Calculated properties

compound  symmetry  system  method  remark  result
LiMg2AlTe4  I-42m  -  r2SCAN+rVV10  -  volume per atom 31.6 A^3/atom
Sc4Rh2Au  R-3m  -  r2SCAN meta-GGA  -  ε_2^inter(0.5 eV) 41; ε_2^inter(0.75 eV) 33; ε_2^inter(1 eV) 36; ε_2^inter(1.25 eV) 27; ε_2^inter(1.5 eV) 22; ε_2^inter(2 eV) 15
wurtzite-derived Mg2PN3  -  -  r2SCAN meta-GGA  -  high-frequency dielectric constant ε_∞ (r2SCAN) 3.97
Sn4TeS3  Pm  -  HSE06 + SOC  -  intrinsic conductivity normalised by the relaxation time τ at 600 K 0.011 ×10¹⁸ per Ω m s; intrinsic conductivity normalised by the relaxation time τ at 900 K 0.16 ×10¹⁸ per Ω m s
Ca2SnO4  Imma  Pm on Ca's site, site 4e at 0 0.25 0.61  r2SCAN with HSE06 band edges  4f levels left out  (+1/0) thermodynamic transition level above the valence band edge 3.68 eV; (+1/0) thermodynamic transition level below the conduction band edge 0.06 eV
ZnV2O6  C2  -  HSE06+BSE  -  lowest direct exciton binding energy 1.039 eV; optical gap (lowest bright exciton) 3.200 eV; strong-absorption onset (α = 10 μm⁻¹) 3.511 eV; optical reflectivity at a wavelength of 589 nm 15.18 %; RI at 589 nm 2.276
Y2InSbO7  Imma  -  r2SCAN meta-GGA  -  dω_max/dP 5.1 cm-1/GPa; Grüneisen constant of the highest-frequency vibration 1.13; lowest mode Grüneisen constant from 50 cm-1 upwards 0.7; K_0 177 GPa
Zn5S4Te  P3m1  uniaxial ε_[1-100] = -3%, ε_⊥ = 0  DFT (PBEsol)  -  ΔE vs. the undeformed cell 6.889 meV atom⁻¹; uniaxial stress (+ tensile, − compressive) -3.566 GPa
Na3WO4Cl  P4/nmm  -  HSE06 hybrid DFT  -  calculated band-gap energy 6.27 eV
Lu5YO9  P3m1  -  DFT (PBEsol)  -  volume per atom 12.6 A^3/atom
Ga0.95Zn0.05Ox glass  -  -  r2SCAN+rVV10  a learned potential made the glass  mass density 5.317 g/cc; modulus of elasticity in tension 115.858 GPa; mean cation coordination number 4.621; average bond length 1.901 Å; formation energy E_f -1.989 eV atom⁻¹
Ti2TaSn  Fm-3m  -  r2SCAN meta-GGA  -  volume per atom 17.8 A^3/atom